Simulation summary

We ran HSE on Sr<sub>3</sub>MgFe<sub>2</sub>O<sub>9</sub> (P-3m1) (-4.5% biaxial strain in the (0001) plane) and found that its computed smallest valence-to-conduction band gap at the same k-point is 1.997 eV and its maximum local spin moment is 2.683 μ_B. We ran r2SCAN+rVV10 on ZrS<sub>3</sub> (001) on top of ScNiSb (110), lattice match 2 and found that its work of separation is 0.963 J/m2, its shortest distance across the interface is 2.23 Å and its interface dipole Δ is 0.629 eV. When Sr<sub>2</sub>ZnBiSb (Cmc2<sub>1</sub>) is calculated with r2SCAN+rVV10, the isochoric specific heat capacity (298 K) is 0.213 J/g·K. When Ga<sub>2</sub>V<sub>2</sub>O<sub>7</sub> (C2/c) is calculated with r2SCAN+U, the shear modulus of elasticity is 52.2 GPa, the modulus of elasticity in tension is 138 GPa, the Poisson coefficient is 0.32, the crystal density is 4.48 g/cc, the B is 125 GPa and the universal anisotropy factor A<sub>U</sub> is 0.57. We ran r²SCAN on Ta2AlC on InGaP2(110) and found that its specific interface energy γ<sub>i</sub> is 0.53 J/m2. When the CuAlS<sub>2</sub> (110)/KDyS<sub>2</sub> (10-11) interface is calculated with r2SCAN+rVV10 with HSE06 band edges (remark: 4f levels left out), the VBO (CuAlS<sub>2</sub> relative to KDyS<sub>2</sub>) is 0.61 eV and the CBO (CuAlS<sub>2</sub> relative to KDyS<sub>2</sub>) is 0.58 eV. When C4H4O3N2 (P-1) is calculated with r2SCAN+rVV10, the m<sub>e</sub>* (DOS) is 3.5 mₑ, the effective density of states in the conduction band at 300 K is 1.6e+20 cm^-3, the energy difference between the first and second conduction bands is 0.71 eV, the hole effective mass m<sub>h</sub>* is 5.8 mₑ, the density of states effective mass of holes is 8.8 mₑ and the N<sub>V</sub> (300 K) is 6.5e+20 cm^-3. When TlPbCo<sub>2</sub>Cl<sub>8</sub> (R-3) is calculated with r2SCAN+U+rVV10, the absolute local spin moment on Co including SOC is 2.60 μ_B and the total spin magnetization with SOC is 6.76 μB per formula unit. When In<sub>4</sub>GaAlN<sub>6</sub> (P3) (+1.5% shear strain between [11-20] and [1-100]) is calculated with GGA-PBEsol, the strain energy E<sub>s</sub> is 0.660 meV/atom and the shear stress is 1.017 GPa. We ran r2SCAN+rVV10 on amorphous Ga21Se79 (remark: a learned potential made the glass) and found that its volumetric mass density is 4.47 g/cc. When holes in SrMgO2 (Pnma) is calculated with r2SCAN with spin–orbit coupling, the S at carrier concentration 1e+18 cm⁻³ and T = 300 K is 727 uV/K, the S at carrier concentration 1e+19 cm⁻³ and T = 300 K is 529 uV/K, the S at carrier concentration 1e+20 cm⁻³ and T = 300 K is 332 uV/K and the S at carrier concentration 1e+21 cm⁻³ and T = 300 K is 140 uV/K. When HfCuSi2 (P4/nmm) (-2.4% biaxial strain in the (001) plane) is calculated with DFT-LDA, the DOS near E<sub>F</sub> (about ±0.2 eV) is 0.346 states/eV per atom. We ran r²SCAN on Ca<sub>2</sub>PdZn<sub>4</sub>Si<sub>3</sub> (P-4m2) and found that its reflectivity at 450 nm is 53 %, its reflectivity at 550 nm is 46 %, its reflectivity at 633 nm is 44 % and its reflectivity at 650 nm is 42 %. When InAlSnO<sub>4</sub> (C2/m) is calculated with r2SCAN+rVV10, the E<sub>f</sub> is -2.23 eV/atom. We ran HSE on neutral interstitial hydrogen in ThIrSi<sub>3</sub> (I4mm) (25-atom cell, from the pure elements) (remark: doubtful: it includes the strain energy of another functional's geometry) and found that its formation energy E<sub>f</sub> is 0.96 eV. When Sc3Zr3PdTe2 (P-62m) is calculated with r²SCAN, the width of the energy range where the principal components of Re ε differ in sign is 0.05 eV and the average imaginary part of the interband relative permittivity (800–2500 nm) is 29. When TiRhCu (Pnma) is calculated with r²SCAN, the worst-axis ρ<sub>0λ</sub> is 18.3 ×10⁻¹⁶ Ω m². We ran r²SCAN on Zr<sub>2</sub>NbSi<sub>2</sub> (P4/mbm) and found that its average imaginary part of the interband relative permittivity (800–2500 nm) is 33. We ran r2SCAN+rVV10 on melt-quenched amorphous silicon-tellurium (44 at.% Si and 56 at.% Te) (remark: a learned potential made the glass; its conductivities tend to be high) and found that its minimum thermal conductivity κ<sub>min</sub> at 300 K from the Cahill model is 0.30 W/(m K), its Cahill–Pohl κ<sub>min</sub>(T → ∞) is 0.30 W/(m K), its P-wave velocity V<sub>P</sub> is 2.64 km s⁻¹ and its transverse acoustic velocity is 1.49 km s⁻¹. When Ba<sub>4</sub>AuBi<sub>2</sub> (R-3m) is calculated with r2SCAN+rVV10, the per-atom electron population of the occupied Bi(6p) states is 4.8 and the occupied Bi 6p band center relative to the Fermi level is -2.13 eV. When holes in CuNbS<sub>3</sub> (Pnma) is calculated with r2SCAN with spin–orbit coupling (remark: The undoped crystal's own electrons and holes change the coefficient by 10 μV/K or more up to 10¹⁹ per cm³ at 600 K and up to 10²⁰ at 900 K, and the second set's often at heavier doping and lower temperature too. Those values hang on the gap, and on giving electrons and holes the same relaxation time. r2SCAN usually makes a gap too narrow), the S at carrier concentration 1e+18 cm⁻³ and T = 600 K is 187 uV/K, the S at carrier concentration 1e+19 cm⁻³ and T = 600 K is 436 uV/K, the S at carrier concentration 1e+20 cm⁻³ and T = 600 K is 297 uV/K and the S at carrier concentration 1e+21 cm⁻³ and T = 600 K is 123 uV/K. We ran r2SCAN with spin–orbit coupling on TlCu<sub>2</sub>TaS<sub>4</sub> (Ama2) and found that its undoped a-axis Seebeck coefficient at 900 K is 711 uV/K, its intrinsic b-axis thermopower at 900 K is -951 uV/K and its Seebeck coefficient S<sub>c</sub> of the undoped material at 900 K is -354 uV/K. We ran r²SCAN on Al (Pm-3n) and found that its real part of the dielectric function at 633 nm is -58 and its ε″(633 nm) is 18. We ran optPBE-vdW on Ti<sub>3</sub>MoSi<sub>4</sub> (Pmmm) and found that its DOS near E<sub>F</sub> (about ±0.4 eV) is 0.637 states/eV per atom. When Ti<sub>5</sub>Ag (Cmmm) is calculated with r²SCAN, the E<sub>f</sub> is 0.07 eV/atom. We ran r2SCAN with spin–orbit coupling on Hf<sub>2</sub>ON<sub>2</sub> (P1) and found that its r²SCAN bandgap including SOC is 2.35 eV. We ran r2SCAN+rVV10 on Ba3Ag2S4 (C2/m) and found that its pressure coefficient of the band gap dE_g/dP is 54.7 meV/GPa, its computed band gap volume deformation potential is -2.79 eV, its computed hydrostatic deformation potential of the lowest direct gap (dE/d ln V) is -2.73 eV and its B is 50.9 GPa. When melt-quenched amorphous La<sub>4.3</sub>O<sub>57.3</sub>Nb<sub>2.3</sub>B<sub>12.8</sub>Si<sub>2.7</sub>Mg<sub>20.6</sub> is calculated with r2SCAN+rVV10 (remark: a learned potential made the glass), the harmonic c<sub>V</sub> at 100 K is 0.250 J/g·K, the harmonic c<sub>V</sub> at 150 K is 0.396 J/g·K, the harmonic c<sub>V</sub> at 200 K is 0.512 J/g·K, the harmonic c<sub>V</sub> at 250 K is 0.602 J/g·K, the harmonic c<sub>V</sub> at 300 K is 0.673 J/g·K and the harmonic c<sub>V</sub> at 400 K is 0.773 J/g·K. When Ti<sub>2</sub>WP<sub>2</sub> (P4/mbm) is calculated with r²SCAN, the plasma frequency is 4.62 eV, the Fermi velocity v<sub>F</sub> (rms) is 4.91 ×10⁵ m/s, the λ × ρ<sub>0</sub> is 11.8 ×10⁻¹⁶ Ω m², the lowest plasma frequency ω<sub>p</sub> is 4.51 eV, the ħω_p (max) is 4.83 eV and the electrical resistivity times electron mean free path (ρ·λ) for transport along the best axis is 9.88 ×10⁻¹⁶ Ω m². When BeHgZn2S4 (R3m) is calculated with GGA-PBEsol, the E<sub>f</sub> is -0.67 eV/atom. We ran HSE on a native cadmium interstitial in CdSe (P6<sub>3</sub>mc) (remark: further charges may be stable) and found that its (2+/+) CTL above the VBM is 1.49 eV, its (2+/+) CTL below the CBM is 0.06 eV, its (+/0) CTL above the VBM is 1.54 eV and its (+/0) CTL below the CBM is 0.02 eV. When Ti<sub>3</sub>Mo<sub>5</sub> (P4/mmm) is calculated with OFR2 (remark: doubtful: it includes the strain energy of another functional's geometry), the E<sub>f</sub> is -0.12 eV/atom.